Calculated properties

BEEF-vdW run on titanium gallium silicide (Ti4GaSi) (I422, tetragonal) finished: volume of the unit cell = 193.0 Å³, number of formula units Z = 2
DFT (PBE) run on C15 ZrMo2 finished: volume of the unit cell (Z = 8) = 441.5 Å³
r²SCAN+rVV10 run on magnesium bismuth nitride (Mg3BiN) (P63/mmc, hexagonal) finished: volume of the unit cell = 186.5 Å³, number of atoms in the cell = 10
DFT (r2SCAN) run on monoclinic CrS finished: volume of the unit cell (Z = 4) = 133.8 Å³
hybrid DFT (HSE06) run on Hf2FePd9 intermetallic (P-3m1, trigonal) (remark: not the ground state) finished: volume of the unit cell = 184.7 Å³, number of formula units Z = 1, volume per atom = 15.40 Å³
SCAN run on NaGeAs (R3m, rhombohedral) finished: volume of the unit cell (hexagonal axes, Z = 3) = 209.4 Å³
DFT (r2SCAN) run on Hf2Pd3Cu4 (C2/m) finished: volume of the unit cell (Z = 2) = 263.3 Å³
GFN1-xTB (tight binding) run on indium aluminum nitride (In5AlN6) (R3, rhombohedral) finished: volume of the unit cell (hexagonal axes, 36 atoms) = 594.2 Å³, volume per atom = 16.50 Å³
r²SCAN+rVV10 run on barium indium vanadium oxide (Ba2InVO6) (P4mm, tetragonal) finished: volume of the unit cell = 136.4 Å³, number of atoms in the cell = 10, volume per atom = 13.64 Å³
DFT (r2SCAN) run on Al4PSb3 (R3m, rhombohedral) finished: volume of the unit cell (hexagonal axes) = 651.4 Å³, number of atoms in the cell = 24
DFT (r2SCAN) run on Ba2SrMgTa2O9 (P63/mmc, hexagonal) finished: volume of the unit cell = 419.7 Å³, number of atoms in the cell = 30, volume per atom = 13.99 Å³
DFT (r2SCAN) run on Y11Rh4In9 intermetallic (Cmmm, orthorhombic) finished: volume of the unit cell = 1165 Å³, number of atoms in the cell = 48
DFT (r2SCAN) run on Hf6Pd7Al16 intermetallic (Fm-3m, cubic) finished: volume of the unit cell (Z = 4) = 1866 Å³, volume per atom = 16.09 Å³
DFT (PBEsol) run on sodium erbium chloride (Na3ErCl6) (P21/c, monoclinic) finished: volume of the unit cell (Z = 2) = 489.9 Å³, volume per atom = 24.50 Å³
PET-MAD-S 1.6 (machine-learned potential) run on In2Ga2N3F3 (R3, rhombohedral) finished: volume of the unit cell (hexagonal axes, 30 atoms) = 408.5 Å³
SevenNet-0 (machine-learned potential) run on Cd3Mg3S2Se4 (P3m1, trigonal) finished: volume of the unit cell (Z = 1) = 326.5 Å³